Crystal, Symmetry, Method, Remark, Result
rutile SnO2, P42/mnm, DFT (PBEsol), -, volume of the conventional unit cell 73.13 Å³; number of formula units Z 2
A15 SnTa3, -, hybrid DFT (HSE06), -, unit cell volume (8 atoms) 148.3 Å³
BaCuInSe3, "Cmcm, orthorhombic", r2SCAN+rVV10, -, volume of the conventional unit cell (Z = 4) 589.0 Å³
ClMgS2Sb, "C2/m, monoclinic", mBEEF, -, unit cell volume (20 atoms) 471.2 Å³; volume per atom 23.56 Å³
C12H10I2ZnN2O4, "P-1, triclinic", rVV10, doubtful: the cell isn't fully relaxed, volume of the unit cell (Z = 1) 374.6 Å³
CaSe3, "Pmm2, orthorhombic", PBE+D3(BJ), -, cell volume 101.6 Å³; number of atoms in the cell 4
K2MgUS4, P2/m, r2SCAN+rVV10, -, unit cell volume 196.4 Å³; number of atoms in the cell 8
AlO3Y, "Pnma, orthorhombic", "PBEsol, at 300 K with vibrations, on the crystal relaxed again in that", -, unit cell volume (Z = 4) 205.0 Å³
La8Pb5Sn, "I-4, tetragonal", MACE-MPA-0 (machine-learned potential), -, cell volume 964.1 Å³; number of formula units Z 2
CuGaCd, Pmmm, DFT (LDA), -, conventional cell volume (3 atoms) 51.85 Å³
CrMn5N2, "Cmmm, orthorhombic", DFT (r2SCAN), -, volume of the conventional unit cell 190.9 Å³; number of atoms in the cell 16
zinc blende CSi, -, DFT (PBEsol), -, conventional cell volume 83.89 Å³; number of atoms in the cell 8
Na3Ag3SbAs, R3m, PET-OMat-S+D3(BJ) (machine-learned potential), -, conventional cell volume (hexagonal axes) 560.7 Å³; number of formula units Z 3
diamond cubic Si, -, GFN1-xTB (tight binding), -, unit-cell volume (8 atoms) 175.9 Å³
Ba8O27Ta9, "P4/mmm, tetragonal", DFT (r2SCAN), -, unit cell volume (Z = 1) 607.6 Å³
CaFCl, P4/nmm, DFT (PBE), -, unit cell volume 105.8 Å³; number of formula units Z 2
B2CMn2Y2, "C2/m, monoclinic", DFT (r2SCAN), -, cell volume V 193.8 Å³; number of formula units Z 2
Li2SO4·H2O, "P21, monoclinic", r2SCAN0, -, unit cell volume 201.4 Å³; number of formula units Z 2
C2GeSiSn4, "Pm, monoclinic", PET-MAD-S 1.6 (machine-learned potential), -, unit-cell volume 178.8 Å³; number of formula units Z 1
AlCs3S3, "P21/c, monoclinic", r2SCAN+rVV10, -, volume of the unit cell 932.4 Å³; number of atoms in the cell 28
NpSe, "Fm-3m, cubic", PET-OMat-S (machine-learned potential), -, unit cell volume (Z = 4) 196.1 Å³
Al3Hf2Ir, "P63/mmc, hexagonal", PET-OMat-S (machine-learned potential), -, conventional cell volume 201.4 Å³; number of atoms in the cell 12
CoCu5Pt, "R3m, rhombohedral", MACE-MPA-0 (machine-learned potential), -, "unit cell volume (hexagonal axes, Z = 3) 264.8 Å³"
C3Ge5Si7Sn, "R3m, rhombohedral", PET-OMat-S (machine-learned potential), -, cell volume (hexagonal axes) 867.2 Å³; number of formula units Z 3